First-principles data

When KCePdSe<sub>3</sub> (space group P2<sub>1</sub>/m, monoclinic) is calculated with r2SCAN+rVV10, the occupied Pd 4d band center relative to the Fermi level is -2.69 eV, the number of electrons in occupied 4p states per Se atom is 4.5 and the occupied Se 4p band center relative to the Fermi level is -2.60 eV.